We ran r2SCAN on tetragonal ZnRu5W2B2 (space group P4/mbm, #127) and found that its optical absorption per unit volume of a small spherical particle in water between 400 and 700 nm is 8.7 μm²/μm³ and its optical absorption per unit volume of a small spherical particle in water between 700 and 1350 nm is 3.4 μm²/μm³.
When rhombohedral Pt2Ti5C3 (space group R-3m, #166) is calculated with r2SCAN, the optical absorption per unit volume of a small spherical particle in water between 400 and 700 nm is 13 μm²/μm³ and the optical absorption per unit volume of a small spherical particle in water between 700 and 1350 nm is 5.9 μm²/μm³.